Calculated properties

DFT (r2SCAN) gives the (0 0 1) surface plane of LaNiGa in P2$_{1}$/c (outermost layer LaGa, subsurface Ni) an outward shift δz of outer Ga atoms with respect to mid-slab of -0.07 Å and an outward shift δz of outer La atoms with respect to mid-slab of -0.11 Å.

DFT (r2SCAN) predicts that IrAgZn$_{4}$ in C2/m has a second-order elastic constant C$_{11}$ of 187 GPa, a second-order elastic constant C$_{12}$ of 95.9 GPa, a second-order elastic constant C$_{13}$ of 104 GPa, a second-order elastic constant C$_{22}$ of 193 GPa, a second-order elastic constant C$_{23}$ of 106 GPa and a second-order elastic constant C$_{33}$ of 158 GPa.

DFT (r2SCAN) predicts that YPt$_{3}$Cu$_{2}$ in P6/mmm has a product of resistivity and electron mean free path along the least favourable axis of 14.7 ×10⁻¹⁶ Ω m².

r2SCAN+rVV10 predicts that the Ir(111)/monolayer arsenene junction (remark: the sheet didn't stay whole) has an unrelaxed work of adhesion of 2.08 J/m2, a vertical distance between the monolayer and the surface of 2.23 Å, a WF of the contact of 5.62 eV and an E$_{vac}$(with sheet) − E$_{vac}$(without sheet) of -0.921 eV.

DFT (r2SCAN) predicts that Ru$_{2}$HfGe in Fm-3m has a formation energy of -0.71 eV atom⁻¹.

DFT (r2SCAN) gives Y$_{4}$ScIn$_{2}$ in R-3m an unscreened Drude ħω_p of 2.23 eV, a lowest bare plasma energy over all polarisations of 2.07 eV, a lowest plasmon energy of 12.35 eV, an opaque-surface solar absorptance α$_{sol}$ of 50 %, a visible transmittance T$_{vis}$ at a film thickness of 10 nm of 32 % and a hyperbolic window width of 0.00 eV.

r2SCAN+U gives BaFe(PO4)2 in C2/m a calculated band gap of 0.00 eV.

optPBE-vdW predicts that Cu2PtNiAl4 in Pmmm has a density of states within about 0.4 eV of the Fermi energy of 0.247 states/eV per atom.